DFT results

| Compound | Space group | System | Functional | Remark | Result |
|---|---|---|---|---|---|
| Sc4P3 | R-3m | - | DFT (r2SCAN) | - | closest Sc–P contact distance 2.56 Å |
| Sr2(CN2)Cl2 | C2/m | v_N center | DD-RSH-CAM | - | E(+/0) - E_VBM 5.38 eV; E_CBM - E(+/0) 1.74 eV; E(0/-) - E_VBM 6.07 eV; E_CBM - E(0/-) 1.05 eV; E(-/2-) - E_VBM 6.70 eV; E_CBM - E(-/2-) 0.43 eV |
| K2ScAlO4 | I-4 | - | DFT (r2SCAN) | - | ab-plane hole mass 2.9 m₀; mh* (∥ c) 5.8 m₀ |
| ZnBeTe2 | I-42d | - | HSEsol, of the electrons alone, at long wavelengths | - | optical birefringence 0.027; refractive index (RI) 2.686 |
| Ba5Bi3 | P63/mcm | - | r2SCAN+rVV10 | without LO-TO splitting | maximum zone-center phonon frequency (no LO-TO splitting) 112 cm-1 |
| InGaZnO4 glass | - | Zn_Ga center, mean value for the sites sampled | DFT (r2SCAN) | the same calculation in HSE06 failed its lab check; a learned potential made the glass | E(0/-) - E_VBM 0.26 eV |
| UCu2As2 | P-3m1 | - | rVV10 | - | magnetization M 0.40 μ_B/atom |
| Eu2Cu(SO4)2(TeO3)2 | P-1 | - | hybrid DFT (HSE06) | - | theoretical minimum vertical gap between the valence and conduction bands 1.87 eV |
| C16H34Cu2N8O2PtS4 | P-1 | - | r2SCAN+rVV10 | - | N 2p orbital occupancy per atom 3.4; centroid of the occupied N 2p PDOS (E_VBM = 0) -4.61 eV; H 1s orbital occupancy per atom 0.6; centroid of the occupied H 1s PDOS (E_VBM = 0) -5.89 eV; Cu 3d orbital occupancy per atom 9.3; centroid of the occupied Cu 3d PDOS (E_VBM = 0) -2.25 eV |
| Au3TaTe4 | P-43m | (100)-oriented surface | r2SCAN+rVV10 | - | VBM depth below vacuum 4.52 eV |
| Sr4As2N | I4/mmm | - | r2SCAN+rVV10 | - | ρλ along the worst axis 74.8 ×10⁻¹⁶ Ω m²; degree of transport spin polarisation -43 % |
| BaSr14Ca | P4/mmm | - | DFT (r2SCAN) | - | theoretical band gap 0.00 eV |